Ag2AuTeSe3Br (space group Cm) was studied in PBEsol, where its highest Gamma-point phonon wavenumber of the calculated cell equals 215.7 cm-1 and its mixing enthalpy with respect to R3m Ag<sub>3</sub>TeSe<sub>3</sub>Br and R3m Au<sub>3</sub>TeSe<sub>3</sub>Br equals -9.562 meV/atom.

BaZrSiO5 (space group C2/c) was studied in MACE-MPA-0 (machine-learned potential), where its highest Gamma-point phonon wavenumber of the calculated cell equals 889.6 cm-1.

SnO2 (space group Pbca) was studied in PBEsol, where its highest Gamma-point phonon wavenumber of the calculated cell equals 707.8 cm-1.

Fr<sub>2</sub>MnI<sub>4</sub>Cl<sub>2</sub> (space group I4/mmm) was studied in r2SCAN, where its highest Gamma-point phonon wavenumber of the calculated cell equals 345.9 cm-1 and its largest on-site spin moment equals 3.475 Bohr magnetons.